{"compound": "tetradymite (Bi2Te2S)", "method": "r2SCAN with spin-orbit coupling", "Eg (r2SCAN+SOC) [eV]": 0.11, "topologically nontrivial band gap (r2SCAN) [eV]": 0.11}